DFT results

MACE-MPA-0+D3(BJ) (machine-learned potential) run on zirconium trisulphide (P21/m, monoclinic) finished: cell volume V (Z = 2) = 165.9 Å³, volume per atom = 20.74 Å³
HISS run on W3Li2 (I4/mmm) finished: cell volume V (Z = 2) = 154.4 Å³, volume per atom = 15.44 Å³
PET-OMat-S (machine-learned potential) run on HfZrVN3 (P3m1, trigonal) finished: cell volume V (Z = 1) = 65.78 Å³
r2SCAN meta-GGA run on CsNa2SbSe4 (I-42m, tetragonal) finished: cell volume V (16 atoms) = 543.1 Å³
r2SCAN meta-GGA run on B2 rhodium aluminide (Pm-3m, cubic) finished: cell volume V = 26.40 Å³, number of formula units Z = 1, volume per atom = 13.20 Å³
vdW-DF2 run on W2Ru2CN (Pm, monoclinic) finished: cell volume V (Z = 1) = 77.43 Å³, volume per atom = 12.90 Å³
r²SCAN+rVV10 run on AgCuHgSiS4 (Pc, monoclinic) finished: cell volume V = 326.7 Å³, number of formula units Z = 2
revPBE run on Cs2CdS2O6 (R-3m, rhombohedral) (remark: doubtful: it relaxed to a cell whose proportions differ from the given one's by over 8%) finished: cell volume V (hexagonal axes, 33 atoms) = 704.9 Å³, volume per atom = 21.36 Å³
DFT-LDA run on rocksalt mercuric sulfide finished: cell volume V (8 atoms) = 157.7 Å³
r²SCAN+rVV10 run on LiTl2O2F3 (R-3m, rhombohedral) finished: cell volume V (hexagonal axes) = 369.4 Å³, number of formula units Z = 3
r2SCAN meta-GGA run on TiRh3Al2 (Cmme, orthorhombic) finished: cell volume V = 330.5 Å³, number of formula units Z = 4
r2SCAN meta-GGA run on Lu2IrSiTe (P63/mmc, hexagonal) finished: cell volume V (Z = 2) = 226.0 Å³, volume per atom = 22.60 Å³
MACE-MPA-0 (machine-learned potential) run on Ti4GeSi (P-6m2, hexagonal) finished: cell volume V = 93.18 Å³, number of formula units Z = 1
r²SCANh run on RbBa7Ta16O48 (P-31m, trigonal) finished: cell volume V (72 atoms) = 1128 Å³
r²SCAN+rVV10 run on TlPu3Br8 (R-3m, rhombohedral) finished: cell volume V (hexagonal axes, 36 atoms) = 1470 Å³, volume per atom = 40.82 Å³
rigid-ion Morse (force field) run on Mg2ZrO4 (Imma, orthorhombic) finished: cell volume V (28 atoms) = 336.5 Å³